{"compound": "trigonal RbK5Si6B18", "space_group": "P3m1", "system": "(01-12) face", "method": "r²SCAN", "remark": "may be polar", "γ_surf [J/m^2]": 1.44}
{"compound": "tetragonal Mg4Ir2Au", "space_group": "I4/mmm", "method": "r²SCAN", "iridium 5d density of states at the Fermi energy per eV per iridium atom": 0.36, "gold 5d density of states at the Fermi energy per eV per gold atom": 0.079}
{"compound": "tetragonal Y2ZrInO", "space_group": "P4/mmm", "method": "r²SCAN", "electronic density of states at the Fermi level N(E_F) [per eV per atom]": 0.50}
{"compound": "orthorhombic IrZn2", "space_group": "Pnma", "method": "r²SCAN", "⟨V_Bader⟩(Ir) [Å^3]": 19.1, "⟨V_Bader⟩(Zn) [Å^3]": 11.0}
{"compound": "rhombohedral HfS2", "space_group": "R-3m", "system": "conduction-band electrons", "method": "r2SCAN with spin–orbit coupling", "remark": "The undoped crystal's own electrons and holes change the coefficient by 10 μV/K or more up to 10¹⁸ per cm³ at 900 K, and the second set's often at heavier doping and lower temperature too. Those values hang on the gap, and on giving electrons and holes the same relaxation time. r2SCAN usually makes a gap too narrow. HSE06 gives these bands a gap of 1.80 eV", "maximum PF/τ at room temperature [×10¹⁰ W/(m K² s)]": 18, "maximum PF/τ at 600 K [×10¹⁰ W/(m K² s)]": 45, "maximum PF/τ at 900 K [×10¹⁰ W/(m K² s)]": 84}
{"compound": "Li2PbZrF8", "space_group": "I-4", "method": "r²SCAN", "ΔE_hull [meV per atom]": 11, "cohesive energy [eV atom⁻¹]": 4.96, "calculated density [g/cm3]": 5.15, "E_form (SOC) [eV atom⁻¹]": -3.372}
{"compound": "orthorhombic NbTi2Mo3", "space_group": "Amm2", "method": "r2SCAN+SOC", "cell volume per atom [Å³/atom]": 16.1}
{"compound": "monoclinic ZrS2Cl2", "space_group": "C2/m", "method": "HSE", "computed E_gap [eV]": 2.33}